Calculations on n-type carriers in Ba3Lu4O9 (R3, No. 146) with r2SCAN with spin–orbit coupling yield a Seebeck coefficient at 300 K (doping 1e+18 per cm³) of -421 μV/K, a Seebeck coefficient at 300 K (doping 1e+19 per cm³) of -232 μV/K, a Seebeck coefficient at 300 K (doping 1e+20 per cm³) of -106 μV/K and a Seebeck coefficient at 300 K (doping 1e+21 per cm³) of -90 μV/K.
Calculations on Cs2AgPu3O12 (R-3m, No. 166) with HSE06 hybrid DFT yield a computed band gap of 1.97 eV.
Calculations on the hydrogen–oxygen complex (H(i)–O(i)) in baddeleyite (zirconium dioxide) with PBE0 yield a binding energy (positive if they attract) (H_i(+1) + O_i(-2) → H_i–O_i(-1)) of 1.01 eV and a binding energy (positive if they attract) (H_i(-1) + O_i(-2) → H_i–O_i(-3)) of -0.17 eV.
With r2SCAN+rVV10 with HSE06 band edges, we obtain for a native sodium interstitial in NaPrTe2 (Fd-3m, No. 227) (remark: 4f levels left out) a transition level above valence band (+1/0) of 1.60 eV and a transition level below conduction band (+1/0) of 0.02 eV.
Calculations on Ga2GeO5 (P-1) with r2SCAN+rVV10 yield a shear modulus of 87 GPa and a Young's modulus of 221 GPa.
With r2SCAN shifted to the HSE06 gap, we obtain for ThPaN3 (Pnma, No. 62) a refractive index at 589 nm (along a) of 2.93, a refractive index at 589 nm (along b) of 2.86 and a refractive index at 589 nm (along c) of 2.99.
Calculations on ThAu2In (Fm-3m, No. 225) with r2SCAN meta-GGA (remark: metallic, and in good metals electrons carry most of the heat) yield a bulk over shear modulus of 5.18, a longitudinal sound speed of 3.21 km/s, a transverse sound speed of 1.26 km/s, a mean sound speed of 1.43 km/s, a Debye temperature of 150 K and a minimum lattice thermal conductivity of 0.40 W/(m K).
Calculations on Mg2Lu3In (P-3m1, No. 164) with r2SCAN meta-GGA yield a density of 7.608 g/cm³, a mean distance to the nearest neighbour of 3.138 Å, a lattice constant a of 5.208 Å, a lattice constant c of 6.395 Å and a mean distance from Lu to its 8 nearest neighbours of 3.193 Å.
With r2SCAN+U, we obtain for Ba3La2Cr2Ti3O15 (Cmmm, No. 65) (remark: has imaginary modes; without LO-TO splitting) a highest zone-center phonon frequency of 756 cm⁻¹.
With DFT-LDA, we obtain for SrRhNiBiSb (P4/nmm, No. 129) (remark: doubtful: it includes the strain energy of another functional's geometry) a formation energy of -0.54 eV per atom.
Calculations on ordered Bi2S0.5Se0.5Te2 (Cm, No. 8) with DD-RSH-CAM yield a computed band gap of 0.96 eV.
Calculations on stannite Cu2HgGeTe4(100) surface (6.1 Å thick layer) with DFT-LDA yield a surface ionization energy of 5.00 eV.
With r2SCAN meta-GGA, we obtain for CuAuF6 (R-3, No. 148) an elastic constant (C11) of 48.9 GPa, an elastic constant (C12) of -6.4 GPa, an elastic constant (C13) of 27.8 GPa, an elastic constant (C33) of 80.5 GPa, an elastic constant (C44) of 42.4 GPa and an elastic constant (C14) of -20.4 GPa.
Calculations on CaAl2SiO6 (C2, No. 5) with r2SCAN meta-GGA (remark: signs depend on the cell's orientation) yield an ions' part of the Pockels coefficient (r22) of 0.26 pm/V, an ions' part of the Pockels coefficient (r43) of -0.32 pm/V, an ions' part of the Pockels coefficient (r32) of -0.29 pm/V, an ions' part of the Pockels coefficient (r63) of -0.05 pm/V, an ions' part of the Pockels coefficient (r12) of -0.03 pm/V and an ions' part of the Pockels coefficient (r41) of -0.03 pm/V.
With HSE06 hybrid DFT, we obtain for MgSO4 (I-4) (+0.5% uniaxial strain along [001]) a mean transverse strain of -0.227 %.
Calculations on Ca2Ag (P-62m, No. 189) with r2SCAN meta-GGA yield a permittivity at 633 nm (ε1) of -12 and a permittivity at 633 nm (ε2) of 7.6.